Simulation summary

ReTa in Pm-3m; PBEsol, quasi-harmonic to first order, at constant pressure; isobaric heat capacity C_p at 300 K (PBEsol) 48.2 J/(mol K)
HfAl4C4 in P-3m1; PBEsol, quasi-harmonic to first order, at constant pressure, with the electrons' part, if any; isobaric heat capacity C_p at 300 K (PBEsol) 157.5 J/(mol K)
Ho2CBi in P63/mmc; PBEsol, quasi-harmonic to first order, at constant pressure, with the electrons' part, if any; isobaric heat capacity C_p at 300 K (PBEsol) 94.0 J/(mol K)
HfTiC2 in R-3m; PBEsol, quasi-harmonic to first order, at constant pressure; isobaric heat capacity C_p at 300 K (PBEsol) 73.2 J/(mol K)
filled skutterudite Ru4EuP12; PBEsol, quasi-harmonic to first order, at constant pressure, with the electrons' part, if any; isobaric heat capacity C_p at 300 K (PBEsol) 367 J/(mol K)
PdTbP in P63/mmc; PBEsol, quasi-harmonic to first order, at constant pressure, with the electrons' part, if any; isobaric heat capacity C_p at 300 K (PBEsol) 72.0 J/(mol K)
B1 YbAs; PBEsol, quasi-harmonic to first order, at constant pressure, with the electrons' part, if any; isobaric heat capacity C_p at 300 K (PBEsol) 51.8 J/(mol K)
AgNa3O2 in Ibam; PBEsol, quasi-harmonic to first order, at constant pressure; isobaric heat capacity C_p at 300 K (PBEsol) 138.0 J/(mol K)
Ti5Si3C in P63/mcm; PBEsol, quasi-harmonic to first order, at constant pressure, with the electrons' part, if any; isobaric heat capacity C_p at 300 K (PBEsol) 192.6 J/(mol K)
BeCo2Si in Fm-3m; PBEsol, quasi-harmonic to first order, at constant pressure, with the electrons' part, if any; isobaric heat capacity C_p at 300 K (PBEsol) 83.6 J/(mol K)
Li2B4O7 in I41cd; PBEsol, quasi-harmonic to first order, at constant pressure, with the electrons' part, if any; isobaric heat capacity C_p at 300 K (PBEsol) 176 J/(mol K) [lab value: heat capacity = 182.29 J/(mol K) (298.15 K)]
ZnPd5Mg2B2 in P4/mbm; PBEsol, quasi-harmonic to first order, at constant pressure, with the electrons' part, if any; isobaric heat capacity C_p at 300 K (PBEsol) 231 J/(mol K)
TcLaSi3 in I4mm; PBEsol, quasi-harmonic to first order, at constant pressure, with the electrons' part, if any; isobaric heat capacity C_p at 300 K (PBEsol) 115.5 J/(mol K)
TaZr2CN2 in R3m; PBEsol, quasi-harmonic to first order, at constant pressure; isobaric heat capacity C_p at 300 K (PBEsol) 116.4 J/(mol K)
Yb2La2Sb3 in I-4; PBEsol, quasi-harmonic to first order, at constant pressure, with the electrons' part, if any; isobaric heat capacity C_p at 300 K (PBEsol) 179.2 J/(mol K)
TcReVP in I-4; PBEsol, quasi-harmonic to first order, at constant pressure, with the electrons' part, if any; isobaric heat capacity C_p at 300 K (PBEsol) 91.6 J/(mol K)